Calculated properties

[r2SCAN] Ga2Ni3La (P6/mmm): elastic constant C11 = 186 GPa, elastic constant C12 = 80.7 GPa, elastic constant C13 = 95.8 GPa, elastic constant C33 = 228 GPa, elastic constant C44 = 60.8 GPa